Calculated properties

| Formula | Space group | Theory | Remark | Result |
|---|---|---|---|---|
| PtAu5 | C2/m | r²SCAN | - | cell volume V 205.3 Å³; number of formula units Z 2; volume per atom 17.11 Å³ |
| Sc2InN3 | I4/mmm | PBE+rVV10L | - | conventional cell volume (12 atoms) 143.6 Å³ |
| Ga3SbO6F2 | Cmmm | optB86b-vdW | - | cell volume V (24 atoms) 258.2 Å³ |
| ZnSe | P6_222 | PBE+D3(BJ) | - | unit cell volume 121.9 Å³; number of formula units Z 3; volume per atom 20.32 Å³ |
| Na2PbGeS4 | I-42m | r²SCAN | - | cell volume (Z = 2) 386.7 Å³ |
| ordered Mg0.25Cd0.75O | Pm-3m | HSE | - | volume of the unit cell 98.64 Å³; number of atoms in the cell 8 |
| ZnGa4Al15 | P4/mmm | r²SCAN | - | unit-cell volume (20 atoms) 320.4 Å³ |
| AuSn2In | I-4m2 | GGA-PBEsol | - | unit cell volume (8 atoms) 186.2 Å³ |
| LiSmSi | P4/nmm | r2SCAN+rVV10 | - | unit-cell volume (6 atoms) 124.4 Å³ |
| ordered Ba0.25Sr0.75TaIr | I4mm | GGA-PBEsol | - | unit cell volume 606.0 Å³; number of atoms in the cell 24 |
| Mg2Al | P21/m | r²SCAN | - | volume of the unit cell 122.2 Å³; number of atoms in the cell 6 |
| BaHg | Pm-3m | r²SCAN | - | volume of the conventional unit cell (2 atoms) 72.24 Å³ |
| Sr2MgWO6 | I4/m | r²SCAN | - | unit cell volume 247.3 Å³; number of atoms in the cell 20 |
| Lu3O | R-3c | GGA-PBEsol | - | unit-cell volume (hexagonal axes, Z = 6) 486.7 Å³ |
| Cu2IrAl3 | P4/mmm | SevenNet-l3i5 (machine-learned potential) | - | volume of the unit cell (Z = 1) 80.87 Å³; volume per atom 13.48 Å³ |
| Ru11HIO47 | P1 | optB86b-vdW | - | unit cell volume (60 atoms) 925.2 Å³; volume per atom 15.42 Å³ |
| Ag2HgSiS4 | I-42m | PET-OMat-S (machine-learned potential) | - | volume of the conventional unit cell (Z = 2) 367.7 Å³ |
| Y2Mn2Ga2B | C2/m | HSE | - | volume of the unit cell (Z = 2) 233.2 Å³ |
| PbGe | F-43m | rSCAN | - | unit cell volume 254.9 Å³; number of formula units Z 4 |
| CuScAlO4 | P2/c | r²SCAN | - | volume of the conventional unit cell 300.2 Å³; number of atoms in the cell 28 |
| ZrTi2CuGa2 | I4/mmm | HSE | - | conventional cell volume 386.6 Å³; number of formula units Z 4; volume per atom 16.11 Å³ |
| Cs4CaGe3Br12 | Im-3m | r2SCAN+rVV10 | - | cell volume 1364 Å³; number of formula units Z 2 |
| CaAu2In | P4/mmm | DFT-LDA | - | unit cell volume (Z = 1) 80.56 Å³; volume per atom 20.14 Å³ |
| Hf3IrC | Cmcm | r²SCAN | - | conventional cell volume 335.4 Å³; number of formula units Z 4 |
| FeB-type TiSi | Pnma | r²SCAN | - | unit cell volume (8 atoms) 118.1 Å³; volume per atom 14.76 Å³ |
| ZrTiSiGe | Pmm2 | PET-OMat-S (machine-learned potential) | - | conventional cell volume 68.79 Å³; number of formula units Z 1 |
| HgI | I4/mmm | MACE-MPA-0+D3(BJ) (machine-learned potential) | - | conventional cell volume 290.0 Å³; number of atoms in the cell 8 |
| InPSTe2 | Imm2 | PET-OMat-S (machine-learned potential) | doubtful: it relaxed to a cell whose proportions differ from the given one's by over 8% | unit-cell volume 624.8 Å³; number of atoms in the cell 20; volume per atom 31.24 Å³ |
| InAlS3 | I4_1/amd | r²SCAN | - | unit cell volume 1714 Å³; number of formula units Z 16 |
| MgF2 | Pa-3 | PET-MAD-S 1.6+D3(BJ) (machine-learned potential) | - | volume of the unit cell (Z = 4) 117.9 Å³; volume per atom 9.824 Å³ |
| L10 AuCu | - | GGA-PBEsol | - | conventional cell volume (2 atoms) 28.44 Å³ |
| Na2Ni3O4 | Immm | GGA-PBEsol | - | volume of the unit cell (Z = 2) 183.6 Å³ |